Simulation summary

compound & space group & functional & result \\
\hline
wurtzite CdTe & - & PET-OMat-S+D3(BJ) (machine-learned potential) & cell volume V 138.9 Å³; number of atoms in the cell 4 \\
Cu2 Ga2 Se1 Te3 & Amm2, no. 38 & PET-MAD-S 1.6 (machine-learned potential) & cell volume V 836.2 Å³; number of formula units Z 4 \\
Hg2 Mg1 Se3 & Cm, no. 8 & r2SCAN meta-GGA & cell volume V (Z = 2) 341.1 Å³ \\
Ba1 O6 Sr1 Ti2 & Pmm2, no. 25 & DFT (PBEsol) & cell volume V (10 atoms) 122.3 Å³ \\
ZrNb2Si2C5 & R3m & HSE06 hybrid DFT & cell volume V (hexagonal axes) 389.6 Å³; number of atoms in the cell 30 \\
SrMgCu & P4/nmm & HISS & cell volume V (6 atoms) 165.7 Å³; volume per atom 27.61 Å³ \\
Sn6STe5 & C2/m & optB88-vdW & cell volume V 791.7 Å³; number of atoms in the cell 24; volume per atom 32.99 Å³ \\
Ca2 I1 P1 & R$\bar{3}$m, no. 166 & r2SCAN+rVV10 & cell volume V (hexagonal axes) 350.8 Å³; number of formula units Z 3 \\
Hf3 In2 N2 & P$\bar{3}$m1, no. 164 & r2SCAN meta-GGA & cell volume V 113.6 Å³; number of formula units Z 1 \\
CoNbO4 & C2/m & PBE+U & cell volume V 292.8 Å³; number of formula units Z 4 \\
Ge1 Sc2 Se2 Te2 & Imm2, no. 44 & DFT (PBEsol) & cell volume V 356.0 Å³; number of atoms in the cell 14; volume per atom 25.43 Å³ \\
As1 Ni1 Si3 & P$\bar{3}$m1, no. 164 & r2SCAN meta-GGA & cell volume V (10 atoms) 180.2 Å³; volume per atom 18.02 Å³ \\